First-principles data

When Zn₂Y₂Te (P6̄m2) is calculated with r²SCAN, the unscreened Drude plasma energy is 2.83 eV, the minimum principal-axis bare plasma energy ħω_p,min is 2.02 eV, the lowest bulk plasmon energy is 13.83 eV, the solar absorptivity of the opaque material is 54 %, the luminous transmittance of a 10 nm thick film is 58 % and the spectral extent of optical hyperbolicity is 0.00 eV.